First-principles data

Task: estimate the r²SCAN with spin–orbit coupling result for electrons in AlH3 (R-3c).
Answer: maximum S²σ/τ at 300 K 2.6 ×10¹⁰ W/(m K² s), maximum S²σ/τ at 600 K 7.2 ×10¹⁰ W/(m K² s) and maximum S²σ/τ at 900 K 13 ×10¹⁰ W/(m K² s)

Task: estimate the r²SCAN with spin–orbit coupling result for holes in Ca3V2O8 (C2/m).
Answer: maximum S²σ/τ at 300 K 11 ×10¹⁰ W/(m K² s), maximum S²σ/τ at 600 K 21 ×10¹⁰ W/(m K² s) and maximum S²σ/τ at 900 K 25 ×10¹⁰ W/(m K² s)